Simulation summary

| formula | space group | system | functional | electronic heat capacity coefficient γ [mJ/(mol K²)] |
|---|---|---|---|---|
| orthorhombic RuWSc | #74 | - | PBEsol+DMFT | 6.075 |
| trigonal Cu2Ni7 | #162 | - | PBEsol+DMFT | 127.44 |
| tetragonal Ni5SiSe2 | #139 | - | PBEsol+DMFT | 11.112 |
| Mo4Co3Ir3 | P3m1 | - | PBEsol+DMFT | 55.42 |
| Ir4Pt6Ni2CuAu3 | P1 | on the lattice of Co4Pt6Ni2CuAu3 | PBEsol+DMFT | 44.67 |
| orthorhombic NbTiO4 | #65 | - | PBEsol+DMFT | 8.988 |
| orthorhombic Co2ScHf3 | #42 | - | PBEsol+DMFT | 14.976 |
| orthorhombic VCdAg2S2Te2 | #42 | - | PBEsol+DMFT | 35.640 |
| tetragonal calcium nickel nitride (CaNiN) | #131 | - | PBEsol+DMFT | 5.010 |
| Y4Ru3In | P4/mmm | - | PBEsol+DMFT | 11.232 |
| tetragonal CuSc2O4 | #139 | - | PBEsol+DMFT | 3.521 |
| tetragonal Zn2CoY3 | #123 | - | PBEsol+DMFT | 18.558 |
| hexagonal nickel disulfide (NiS2) | #186 | uniaxially strained by -3.6% along [11-20], zero transverse strain | PBEsol+DMFT | 3.222 |
| tetragonal Ni5Pd3 | #123 | - | PBEsol+DMFT | 178.56 |
| orthorhombic CoIrZr | #74 | (010) in-plane biaxial strain of -1.5% | PBEsol+DMFT | 10.791 |
| AlMnNi2C | P4/mmm | - | PBEsol+DMFT | 9.120 |